{"compound": "AcURu2", "space_group": "R-3m, No. 166", "method": "DFT-r2SCAN", "magnetic moment [μ_B/atom]": 0.17}
{"compound": "RuNiCu8Al2", "space_group": "P3m1, No. 156", "method": "vdW-DF-cx", "density of states within about 0.4 eV of the Fermi energy [states/eV per atom]": 0.562}
{"compound": "Fe3VSe4", "space_group": "P-4, No. 81", "method": "DFT-r2SCAN", "m* of holes parallel to the (001) plane [m₀]": 2.9}
{"compound": "NiRuGaAl", "space_group": "F-43m", "method": "DFT-r2SCAN", "colour parameter L*": 75, "a*": -2, "CIELAB yellow-blue coordinate b*": 7, "chroma (C*_ab)": 7}
{"compound": "V4Ni2P3", "space_group": "Amm2", "method": "DFT-r2SCAN", "highest magnetic moment on any atom [Bohr magnetons]": 1.05, "μ_0M_s [T]": 0.00, "magnitude of the spin polarization at the Fermi level [%]": 0.00, "E(lowest non-FM order) − E(FM) [meV per magnetic atom]": -34}
{"compound": "YMg4Ag", "space_group": "P-62m, No. 189", "method": "DFT-r2SCAN", "Y 4d contribution to N(E_F) in states per eV per Y atom": 1.82, "Ag 4d contribution to N(E_F) in states per eV per Ag atom": 0.043}
{"compound": "V6RhAs", "space_group": "Pm-3", "method": "DFT-r2SCAN", "volume [Å³ per atom]": 13.3}
{"compound": "NaSnSbBr6", "space_group": "P42nm", "system": "119Sn Mössbauer spectrum", "method": "r2SCAN+rVV10", "isomer shift at Sn nuclei (CaSnO3 or SnO2 standard) [mm/s]": 4.18, "nuclear quadrupole splitting of Sn [mm/s]": 0.16, "EFG V_zz (Sn) [×10²¹ V/m²]": -1.98, "asymmetry parameter of the electric field gradient at Sn": 0.15}
{"compound": "ZrCuSi", "space_group": "Pnma, No. 62", "method": "DFT-r2SCAN", "G [GPa]": 91.8, "Young modulus [GPa]": 230, "Poisson ratio": 0.25, "mass density [g cm⁻³]": 6.56, "bulk modulus of elasticity [GPa]": 156, "A_U": 0.23}
{"compound": "Au3TaTe4", "space_group": "P-43m, No. 215", "method": "DFT-PBEsol", "remark": "doubtful: two programs disagree under PBEsol", "average linear CTE at 300 K [ppm/K]": 8.740}
{"compound": "WO2(TeO3)", "space_group": "Cc, No. 9", "method": "DFT-r2SCAN", "remark": "without LO-TO splitting", "highest optical phonon frequency at Γ [cm⁻¹]": 997}
{"compound": "RhAsP", "space_group": "P21/c, No. 14", "method": "DFT-r2SCAN", "electron effective mass at 3° from the normal to the bc plane [m₀]": 0.79, "b-axis electron effective mass [m₀]": 1.9, "electron effective mass m_e* at 3° from c [m₀]": 2.6}
{"compound": "HgBeS2", "space_group": "Pna21, No. 33", "system": "Hg on the S site (Hg_S), site 4a at 0.11 0.16 0.6", "method": "r2SCAN with HSE06 band edges", "charge-state transition level (0/-) referenced to the VBM [eV]": 2.49, "charge-state transition level (0/-) under the CBM [eV]": 0.08, "charge-state transition level (-/2-) referenced to the VBM [eV]": 2.55, "charge-state transition level (-/2-) under the CBM [eV]": 0.03}
{"compound": "FrSr2IO6", "space_group": "R3, No. 146", "method": "DFT-r2SCAN", "band gap E_g neglecting spin-orbit coupling (r2SCAN) [eV]": 3.12}
{"compound": "antifluorite Rh2P(100)/rutile RuO2(110), lattice match 2", "method": "r2SCAN+rVV10", "work of interfacial separation [J/m^2]": 2.40, "d_min (film–substrate) [angstrom]": 1.88, "contact potential difference Φ(film) − Φ(substrate) [eV]": -0.962}
{"compound": "Au2ZnSiS4", "space_group": "Pmn21, No. 31", "method": "DFT-r2SCAN", "average high-frequency dielectric constant": 6.800, "n_avg (long-wavelength limit, mean over directions)": 2.608}